| compound | space group | functional | remark | result |
|---|---|---|---|---|
| CsPSSe₂ | Immm, no. 71 | TM | - | volume of the unit cell (20 atoms) 626.3 Å³ |
| L12 TiAl3 | Pm-3m | BEEF-vdW | - | volume of the unit cell (Z = 1) 62.67 Å³; volume per atom 15.67 Å³ |
| orthorhombic CaTiO₃ | Pnma, no. 62 | MACE-MPA-0+D3(BJ) (machine-learned potential) | - | volume of the unit cell 224.3 Å³; number of atoms in the cell 20; volume per atom 11.21 Å³ |
| TlI | Cmcm, no. 63 | r2SCAN+rVV10 | - | volume of the unit cell (Z = 4) 305.5 Å³ |
| Ti2AgCu | P4mm | EAM (force field) | doubtful: it relaxed to a cell whose proportions differ from the given one's by over 8% | volume of the unit cell (Z = 1) 65.72 Å³ |
| Nd₃CoNi₂Ga₃ | P-6, no. 174 | PBE | - | volume of the unit cell (9 atoms) 172.5 Å³ |
| WH₂ | P6₃mc, no. 186 | r2SCAN | - | volume of the unit cell (6 atoms) 41.88 Å³; volume per atom 6.980 Å³ |
| MnGeO2 | Cmc21 | rev-vdW-DF2 | - | volume of the unit cell 216.2 Å³; number of atoms in the cell 16; volume per atom 13.51 Å³ |
| SrMgSi | P4/nmm, no. 129 | PBE | - | volume of the unit cell 155.7 Å³; number of atoms in the cell 6; volume per atom 25.95 Å³ |
| ordered Na₀.₅Li₀.₅Ti₂O₄ | F-43m, no. 216 | PBE | - | volume of the unit cell 634.0 Å³; number of atoms in the cell 56 |
| ZnIr₂Sn₂ | P-3m1, no. 164 | MS0 | - | volume of the unit cell (5 atoms) 88.56 Å³; volume per atom 17.71 Å³ |
| BaZrS₃ | P6₃/mmc, no. 194 | PBE | - | volume of the unit cell (Z = 2) 260.2 Å³; volume per atom 26.02 Å³ |
| BaCuScTe3 | P21/m | r2SCAN+rVV10 | - | volume of the unit cell 362.6 Å³; number of formula units Z 2 |
| Y₂MnCoSn₂ | P2₁/m, no. 11 | r2SCAN | - | volume of the unit cell (Z = 2) 264.4 Å³; volume per atom 22.03 Å³ |
| BiIn2 | Fm-3m | MS2 | - | volume of the unit cell 396.7 Å³; number of atoms in the cell 12 |
| ordered Ba₀.₂₅Ca₀.₇₅GeO₃ | Pm, no. 6 | SevenNet-l3i5 (machine-learned potential) | - | volume of the unit cell (20 atoms) 226.3 Å³ |
| WAg5 | R32 | PBEsol | - | volume of the unit cell (hexagonal axes, 18 atoms) 294.5 Å³; volume per atom 16.36 Å³ |
| Mg₃TaO₂N₂ | P4/mmm, no. 123 | r2SCAN | - | volume of the unit cell 78.88 Å³; number of atoms in the cell 8 |
| Ca₄CoHf₆Ti₅O₂₇F | P1, no. 1 | r2SCAN+rVV10 | - | volume of the unit cell (Z = 1) 510.0 Å³ |
| LuMnRh₂ | Pmmm, no. 47 | PET-OMat-S (machine-learned potential) | - | volume of the unit cell (4 atoms) 65.23 Å³ |
| ErPd2Sn | Fm-3m | PBE | - | volume of the unit cell 308.8 Å³; number of atoms in the cell 16 |
| V₂IrC | R3m, no. 160 | PET-OMat-S (machine-learned potential) | - | volume of the unit cell (hexagonal axes, Z = 3) 139.0 Å³; volume per atom 11.59 Å³ |
| Ge₉Si₈ | R-3m, no. 166 | HSE06 | - | volume of the unit cell (hexagonal axes, 102 atoms) 2523 Å³ |
| trirutile LiV₂F₆ | - | r2SCANh | - | volume of the unit cell 200.0 Å³; number of atoms in the cell 18 |
| Cs₃Al₁₁O₁₈ | P2₁/m, no. 11 | r2SCAN+rVV10 | - | volume of the unit cell 789.8 Å³; number of atoms in the cell 64 |
| AcAlSeO₆ | P312, no. 149 | r2SCAN | - | volume of the unit cell 113.8 Å³; number of formula units Z 1 |
| Y₄ScInN₆ | Cm, no. 8 | PBE | - | volume of the unit cell 335.6 Å³; number of formula units Z 2 |
| Ti₂Pt₆Cu₃Ag | Cm, no. 8 | EAM (force field) | doubtful: it relaxed to a cell whose proportions differ from the given one's by over 8% | volume of the unit cell 344.1 Å³; number of formula units Z 2 |
| zinc-blende InP | - | PBE | - | volume of the unit cell 211.6 Å³; number of atoms in the cell 8 |
| Sc₂MnAlBi | Cmcm, no. 63 | r2SCAN+rVV10 | - | volume of the unit cell (40 atoms) 826.0 Å³ |
| Si₇C | Pmm2, no. 25 | Tersoff (force field) | - | volume of the unit cell (Z = 1) 136.0 Å³ |
| Nb₆MoSn | Pm-3, no. 200 | HSE06 | - | volume of the unit cell (8 atoms) 142.9 Å³; volume per atom 17.86 Å³ |